Computed values

We ran DFT-r2SCAN on Zr2NpLi2S6 (C2/m) and found that its net moment per formula unit is 0.00 μB.
We ran DFT-r2SCAN on Ir2Ba3O9 (P-3m1) and found that its net moment per formula unit is 0.00 μB.